Calculated properties

ZrAl2 (P6/mmm); DFT (PBE); unit cell volume 54.42 Å³; number of atoms in the cell 3
Y2GaSi2 (Immm); PET-OMAD-S (machine-learned potential); unit cell volume 198.3 Å³; number of formula units Z 2
BaMnSO (P2_1/m); HSE06 hybrid DFT; unit cell volume (Z = 2) 163.1 Å³; volume per atom 20.39 Å³
Sr4Zn (I4/mmm); DFT (PBEsol); unit cell volume 418.0 Å³; number of atoms in the cell 10; volume per atom 41.80 Å³
CoSn-type RhPb; PET-OMATPES (a learned potential that was trained on r2SCAN), at its own relaxed structure and not DFT's; unit cell volume 126.1 Å³; number of atoms in the cell 6
Ni2SnAs (Pmmn); MACE-MPA-0 (machine-learned potential); unit cell volume (Z = 2) 126.9 Å³
Sc2AlN3 (P2_1/m); r2SCAN+D3(BJ); unit cell volume (12 atoms) 123.0 Å³; volume per atom 10.25 Å³
trigonal Se (P3121); r2SCAN+D3(BJ); unit cell volume (3 atoms) 81.02 Å³
Ti2MoSb (P4/mmm); r2SCAN meta-GGA; unit cell volume (4 atoms) 69.04 Å³
Tl2SrCdF6 (Pmma); r2SCAN+rVV10; unit cell volume 346.8 Å³; number of atoms in the cell 20; volume per atom 17.34 Å³
CuTa2S6 (C2/m); rev-vdW-DF2; unit cell volume (Z = 2) 347.2 Å³
HfSi4C5 (R3m); DFT (PBE); unit cell volume (hexagonal axes, Z = 3) 346.6 Å³
Sn5Ge4Si (Imm2); DFT-LDA; unit cell volume (20 atoms) 556.7 Å³
InGaPAs (R3m); DFT (PBEsol); unit cell volume (hexagonal axes) 577.4 Å³; number of atoms in the cell 24; volume per atom 24.06 Å³
Cs3Li2Br5 (Imm2); MS-PBEl; unit cell volume 750.0 Å³; number of formula units Z 2
Hf3VFe8 (R3m); DFT (PBEsol) (remark: doubtful); unit cell volume (hexagonal axes) 470.8 Å³; number of atoms in the cell 36